crystal; space group; theory; result
C3 Fe2 Si1 V3; P4/mmm; r²SCAN; cell volume V (9 atoms) 88.02 Å³
O6 Pb1 Sn2 Sr1; Pmm2; GGA-PBE; "cell volume V 140.3 Å³; number of formula units Z 1; volume per atom 14.03 Å³"
As2 Ga2 K1 Li1; P-6m2; r²SCAN; "cell volume V 133.0 Å³; number of formula units Z 1"
N1 Y2; P-3m1; r2SCAN+rVV10; "cell volume V (Z = 1) 62.76 Å³; volume per atom 20.92 Å³"
YMgCo; Cmcm; r²SCAN; "cell volume V 263.8 Å³; number of formula units Z 4; volume per atom 21.98 Å³"
Sc2ZnAl; Fm-3m; GGA-PBEsol; cell volume V (16 atoms) 295.2 Å³
As1 Au1; Cmcm; HSE; cell volume V (8 atoms) 173.5 Å³
Au4 In1 Y2 Zn3; P-4m2; r²SCAN; cell volume V (Z = 1) 200.5 Å³
N6 Na1 P1 Si2 Sr2; P2₁/c; r²SCAN; "cell volume V (Z = 4) 636.5 Å³; volume per atom 13.26 Å³"
Cu2 O4 Sc1 Y1; P-3m1; GGA-PBEsol; "cell volume V 111.0 Å³; number of formula units Z 1"
Cd8 Se1 Te7; P-4m2; r2SCAN+D3(BJ)-ATM; "cell volume V 542.5 Å³; number of formula units Z 1; volume per atom 33.90 Å³"
CuAu-type In₀.₅Ga₀.₅P; -; GGA-PBE; "cell volume V 94.44 Å³; number of atoms in the cell 4"
Mg3 Pb2 S4 Se2 Zn1; P1; GGA-PBEsol; "cell volume V 311.7 Å³; number of formula units Z 1"
F1 La1 S2 Sr1; P4/nmm; GGA-PBEsol; "cell volume V 234.6 Å³; number of atoms in the cell 10; volume per atom 23.46 Å³"
Ba1 Cd3 O4; Cmmm; MACE-MPA-0 (machine-learned potential); "cell volume V 247.8 Å³; number of formula units Z 2"
B2 NiAl; Pm-3m; LDA; "cell volume V 22.73 Å³; number of formula units Z 1"
In1 Zr3; I4/mmm; r²SCAN; "cell volume V 180.3 Å³; number of atoms in the cell 8"
Y2NiAg; Amm2; r²SCAN; cell volume V (Z = 2) 178.8 Å³
Bi1 Ga1 Mg6; Amm2; r²SCAN; cell volume V (16 atoms) 361.9 Å³
B2 Co1 Fe1 La1; I-4m2; r²SCAN; "cell volume V 134.0 Å³; number of formula units Z 2"
Al2 In3 N2 P3; R3m; r²SCAN; "cell volume V (hexagonal axes) 578.4 Å³; number of formula units Z 3; volume per atom 19.28 Å³"
Ag5 F7; P-1; r²SCAN; "cell volume V (12 atoms) 172.7 Å³; volume per atom 14.39 Å³"
Sn1 Sr2; Pnma; r2SCAN+D3(BJ); cell volume V (12 atoms) 449.5 Å³
Ca3 La1 Pt2 Si2; Pm; PET-OMAD-S (machine-learned potential); "cell volume V 192.1 Å³; number of formula units Z 1"
Ge1 O7 V2; Pnma; r2SCAN+rVV10; "cell volume V (40 atoms) 392.4 Å³; volume per atom 9.810 Å³"
Al1 B1 Ga2 N4; R3m; AM05; "cell volume V (hexagonal axes, 24 atoms) 234.3 Å³; volume per atom 9.761 Å³"
Ni1 Sr1 Zn3; Pm-3m; r²SCAN; cell volume V (Z = 1) 99.15 Å³
O2 Ru1; P4₂/mnm; GGA-PBEsol; "cell volume V 61.46 Å³; number of atoms in the cell 6"
Ag5VS4Br2; Amm2; r²SCAN; "cell volume V 543.6 Å³; number of formula units Z 2; volume per atom 22.65 Å³"
TiIrO4; Cmmm; r²SCAN; cell volume V (Z = 2) 127.2 Å³
Ag1 Ca3 Ga2; P4/mmm; HSE; cell volume V (6 atoms) 151.6 Å³
Cr2 Mo1 O9; P-3m1; MACE-MPA-0 (machine-learned potential); "cell volume V (12 atoms) 159.8 Å³; volume per atom 13.32 Å³"